compound  space group  system  theory  result
cubic Pd3NdS4  Pm-3n, No. 223  -  r2SCAN meta-GGA  constant-volume heat capacity (Cv, 50 K) 56.0 J/(mol K); constant-volume heat capacity (Cv, 100 K) 111.2 J/(mol K); constant-volume heat capacity (Cv, 200 K) 164.8 J/(mol K); constant-volume heat capacity (Cv, 298 K) 182.4 J/(mol K); constant-volume heat capacity (Cv, 600 K) 195.2 J/(mol K); constant-volume heat capacity (Cv, 1000 K) 197.6 J/(mol K)
orthorhombic AuCuSe  Pnma, No. 62  -  PET-MAD, harmonic, at constant volume, on a structure that the potential relaxed and DFT didn't  constant-volume heat capacity C_V at 298 K (MLIP, harmonic approximation) 72.0 J/(mol K)
orthorhombic Tl11Cd2Cs5  Amm2, No. 38  -  r2SCAN meta-GGA  E above hull 0.0 meV/atom; cohesive energy 1.76 eV per atom; N(E_F) 0.25 per eV per atom; bare Sommerfeld coefficient 10.6 mJ/(mol K²); crystal density 7.39 g/cm³; spin-orbit-corrected formation energy per atom -0.210 eV per atom
hexagonal Y2Si  P-62m, No. 189  -  PET-OMat, harmonic, at constant volume, on a structure that the potential relaxed and DFT didn't  constant-volume heat capacity C_V at 298 K (MLIP, harmonic approximation) 71.1 J/(mol K)
orthorhombic CuPt2B  Cmcm, No. 63  -  r2SCAN meta-GGA  E above hull 0.0 meV/atom; cohesive energy 5.62 eV per atom; N(E_F) 0.25 per eV per atom; bare Sommerfeld coefficient 2.36 mJ/(mol K²); crystal density 15.55 g/cm³; spin-orbit-corrected formation energy per atom -0.233 eV per atom
tetragonal PtEuGe3  I4mm, No. 107  -  r2SCAN meta-GGA  constant-volume heat capacity (Cv, 50 K) 52.0 J/(mol K); constant-volume heat capacity (Cv, 100 K) 92.0 J/(mol K); constant-volume heat capacity (Cv, 200 K) 114.5 J/(mol K); constant-volume heat capacity (Cv, 298 K) 120.0 J/(mol K); constant-volume heat capacity (Cv, 600 K) 123.5 J/(mol K); constant-volume heat capacity (Cv, 1000 K) 124.5 J/(mol K)
orthorhombic AuLa2  Pnma, No. 62  -  r2SCAN meta-GGA  E above hull 0.0 meV/atom; cohesive energy 4.39 eV per atom; N(E_F) 0.89 per eV per atom; bare Sommerfeld coefficient 6.30 mJ/(mol K²); crystal density 8.59 g/cm³; spin-orbit-corrected formation energy per atom -0.660 eV per atom
orthorhombic SnNiLaSi  Cmcm, No. 63  +5.4% shear strain between [100] and [010]  PBEsol+DMFT  Sommerfeld coefficient γ 3.972 mJ/(mol K²)